At the r2SCAN level, a Ni_Mg[0] center (site 1 of 3) in Mg5Ni3O8 (space group R-3m) (simulation box of 32 atoms) (remark: doubtful: two programs disagree under PBEsol) shows a net spin moment of the cell of 14 μB.